Calculated properties

Formula; Symmetry; Method; Remark; Result
Ni₃La₂Ge; P6̄m2, no. 187; r2SCAN; the magnetic order is undecided; total magnetic moment 0.47 μB/formula unit
zirconium nitride fluoride; R3̄m, no. 166; vdW-DF3-opt2; -; net magnetic moment 0.00 μB per formula unit
HoNi2B2C; I4/mmm; r2SCAN; another spin order may be lower; total magnetic moment 3.81 μB/formula unit
Cu3TeS3Br; R3m; HSE06; -; magnetic moment per formula unit 0.00 μB
CrPdF₅; C2/c, no. 15; r²SCAN+U; -; magnetic moment per formula unit 0.00 μB
Na2HgGeO4; Pmn21; r2SCAN; -; magnetic moment 0.00 μB per formula unit
MnLiF₃; P2₁, no. 4; r2SCAN; -; total magnetic moment per formula unit 2.5 μB
palladium(III) oxide; Cmmm, no. 65; PBE; -; M_tot 0.00 μB per formula unit
Np₃LiRb₂S₈; P1, no. 1; r²SCAN+rVV10; -; total magnetic moment 8.00 μB/formula unit
Co₅Ge; Cmmm, no. 65; r2SCAN; -; magnetic moment 8.53 μB/formula unit
Al₃CoZr₅; P6₃/mcm, no. 193; PBE; -; total magnetic moment per formula unit 0.00 μB
La₂NCl; R3̄m, no. 166; r2SCAN; -; magnetic moment 0.00 μB per formula unit
Zn₁₂Cd₃CuSe₁₆; I4̄3m, no. 217; r2SCAN; -; magnetic moment per formula unit 0.00 μB
Cd₃MgS₄; Pmn2₁, no. 31; r²SCAN+rVV10; -; magnetic moment 0.00 μB per formula unit
rhombohedral neodymium oxyfluoride; -; LDA; other calculations of this phase find no net moment; net moment 3.0 μB/formula unit
PtTi₃C₂; P6₃/mmc, no. 194; PBEsol; -; magnetic moment 0.00 μB per formula unit
perovskite gadolinium orthogallate; -; r2SCAN; -; magnetic moment 0.00 μB/formula unit
TlSiI₃; R3c, no. 161; r2SCAN; -; magnetic moment 0.00 μB per formula unit
Mn₂TlRbBr₆; C2/c, no. 15; r²SCAN+U+rVV10; -; magnetic moment 0.00 μB/formula unit
GaScF₆; R3̄, no. 148; r2SCAN; -; total spin moment 0.00 μB/formula unit
KSnAs; P63mc; r²SCAN+rVV10; -; M_tot 0.00 μB per formula unit
ZrPtCoAl; F-43m; PBEsol; not the ground state; magnetic moment per formula unit 1.41 μB
Al₄RhCo₅WTi; Pmmm, no. 47; optPBE-vdW; another spin order may be lower; total spin moment per formula unit 2.66 μB
HfSr₃O₅; P4/mmm, no. 123; r2SCAN; -; magnetic moment 0.00 μB per formula unit
TiVP4O14; P1; HSE03; another spin order may be lower; magnetic moment 1.0 μB per formula unit
spinel Rh₄FeCuS₈; F4̄3m, no. 216; r2SCAN; -; M_tot 0.00 μB per formula unit
lithium scandate; R3̄m, no. 166; r²SCANh; -; total magnetic moment per formula unit 0.00 μB
VCsTeO₆; Imma, no. 74; r²SCAN+U; -; total spin moment per formula unit 0.00 μB
CaCs₂Br₄; I4/mmm, no. 139; r2SCAN; -; net moment per formula unit 0.00 μB
Sr3Ga2O6; R-3m; r2SCAN; -; total spin moment 0.00 μB/formula unit
η-manganese(II) nitride; -; r2SCAN; -; magnetic moment per formula unit 0.00 μB
Ti2Mn3Te4; Cm; PBEsol; "doubtful; another spin order may be lower"; net moment per formula unit 7.73 μB